crystal & space group & case & measured & theory & remark & result \\
\hline
orthorhombic PbSc₂Se₄ & Pnma, No. 62 & (100)-oriented surface & - & the study of adsorption in HSE06 (starting from r2SCAN+rVV10's structures) & - & HSE06-calculated oxygen adsorption energy ΔE_O 1.50 eV; HSE06-calculated sulfur adsorption energy ΔE_S 0.50 eV; E_ads(O) − E_ads(S) (HSE06) 1.00 eV \\
tetragonal DyNi₂Ge₂ & I4/mmm, No. 139 & (103)-oriented surface, outermost layer Ni, subsurface Ge & - & r2SCAN meta-GGA & - & average surface stress (fxx + fyy)/2 (positive in tension) 1.1 N/m \\
orthorhombic Na₂ZnCl₄ & Pnma, No. 62 & - & - & r2SCAN meta-GGA & - & Vzz(Zn) -1.66 ×10²¹ V/m²; η of the EFG at Zn 0.37; size of the Zn NMR quadrupolar coupling CQ 4.89 MHz; highest Zn NQR frequency 1.43 MHz \\
cubic Cs₃AsS₄ & I-43m, No. 217 & - & - & r2SCAN+rVV10 & - & atomic volume 35 A^3/atom \\
trigonal NaSr₂Ta₃O₉ & P-3c1, No. 165 & - & - & r2SCAN meta-GGA & - & polarised reflectance contrast ΔR at 633 nm 3 points; average interband ε2 from 800 to 2500 nm 0.6; volume-normalized absorption cross-section of a small spherical particle in water, averaged over λ = 700–1350 nm 55.9 μm² per μm³; volume-normalized absorption cross-section of a small spherical particle in water, averaged over λ = 400–700 nm 5.1 μm² per μm³ \\
cubic MnNi₇ & Fm-3m, No. 225 & - & - & DFT (PBEsol) & - & ΔHf 0.0 eV per atom \\
NiGaTe2 & P-3m1 & - & - & r2SCAN+rVV10 & - & total magnetic moment per atom 0.0 μB/atom \\
triclinic HfSnWSe₆ & P-1, No. 2 & - & - & r2SCAN+rVV10 & - & atomic volume 25 A^3/atom \\
trigonal CoPtIrO₆ & P-31c, No. 163 & - & - & HSE06 hybrid DFT & - & maximum absolute local magnetic moment on Co (atomic-sphere integration) 2.58 Bohr magnetons; maximum absolute local magnetic moment on Ir (atomic-sphere integration) 1.08 Bohr magnetons; maximum absolute local magnetic moment on O (atomic-sphere integration) 0.17 Bohr magnetons \\
CsLiSnBr4Cl2 & C2 & -3% biaxial strain in the (001) plane & - & HSE06 hybrid DFT & - & d_max from Br to its first coordination shell 2.746 Å; lattice strain perpendicular to the (001) planes 2.579 % \\
LiNbO3-type ZnTiO₃ & - & - & - & r2SCAN meta-GGA & signs depend on the cell's orientation & electronic term of the EO tensor element r33 3.96 pm/V; electronic term of the EO tensor element r51 0.03 pm/V; electronic term of the EO tensor element r13 0.03 pm/V; electronic term of the EO tensor element r22 -0.03 pm/V \\
tetragonal Hf₂ZrBi & P4/mmm, No. 123 & - & - & r2SCAN meta-GGA & - & Fermi-level DOS projected onto Hf 5d orbitals (per eV per Hf atom) 1.03; Fermi-level DOS projected onto Zr 4d orbitals (per eV per Zr atom) 1.38; Fermi-level DOS projected onto Bi 6s orbitals (per eV per Bi atom) 0.016; Fermi-level DOS projected onto Bi 6p orbitals (per eV per Bi atom) 0.11 \\
cubic Xe & Im-3m, No. 229 & +3.6% shear strain between [001] and [110] & unstrained Xe (solid, Fm-3m): band gap 9.28 eV (exciton absorption spectrum) & HSE06+D3 & - & calculated Eg (direct) 7.340 eV; energy relative to the unstrained structure 0.490 meV atom⁻¹; shear stress 0.058 GPa \\
BaSrNi2As4 & Amm2 & - & - & r2SCAN meta-GGA & - & ε1 at 633 nm -0.70; imaginary relative permittivity (2nk) at 633 nm 13 \\
cubic Ti₃Ag & Pm-3n, No. 223 & - & - & rSCAN & - & density of states within about 0.4 eV of the Fermi energy 1.182 states/eV per atom \\
rhombohedral HgZn₃S₃Se & R3m, No. 160 & - & - & Stillinger-Weber (force field) & - & softest optical mode frequency at q = 0 (negative if unstable) 97.57 cm⁻¹ \\
Li3Al2CrO6 & C2/m & - & - & r2SCAN+SOC & - & Cr orbital magnetic moment (spin quantization axis along [1 0 −0.02]) -0.021 Bohr magnetons \\
monoclinic CuBi₂VO₆ & C2/m, No. 12 & - & - & r2SCAN meta-GGA & doubtful: a missing or small moment may come from starting with too little spin, or none & softest optical mode frequency at q = 0 (negative if unstable) -93.11 cm⁻¹ \\
orthorhombic GeSi₅C₂ & Pmm2, No. 25 & +1.2% uniaxial strain along [100] & - & mBEEF & - & energy relative to the unstrained structure 1.614 meV atom⁻¹; uniaxial stress (+ tensile, − compressive) 3.044 GPa \\
orthorhombic Rb₂Pt₃USe₆ & Fmmm, No. 69 & - & - & r2SCAN+rVV10 & - & on-site magnetic moment m_U 1.91 Bohr magnetons \\
triclinic NaZnPOS₃ & P1, No. 1 & - & - & r2SCAN meta-GGA & - & effective mass of holes at 17° to the b-axis 1.0 mₑ; hole effective mass along a direction 18° from [1−10] 1.5 mₑ; hole effective mass at 5° from the normal to the ab plane 22 mₑ \\
Ti2Cr4Zn3C3 & C2/c & - & - & r2SCAN meta-GGA & - & Fermi-level DOS projected onto Ti 3d orbitals (per eV per Ti atom) 0.33; Fermi-level DOS projected onto Cr 3d orbitals (per eV per Cr atom) 0.48; Fermi-level DOS projected onto Zn 3d orbitals (per eV per Zn atom) 0.011; Fermi-level DOS projected onto C 2p orbitals (per eV per C atom) 0.067 \\
rhombohedral TlCd(NO₂)₃ & R3, No. 146 & - & - & r2SCAN meta-GGA & - & effective mass of holes in the a–b plane 1.8 mₑ; hole effective mass along the c axis 1.9 mₑ \\
tetragonal SrMnGe & P4/nmm, No. 129 & at 300 K & - & r2SCAN+rVV10 & - & frequency at which the normalised accumulated lattice thermal conductivity for 100 nm crystallites reaches 50% 92 cm⁻¹; frequency at which the normalised accumulated lattice thermal conductivity for 100 nm crystallites reaches 90% 137 cm⁻¹ \\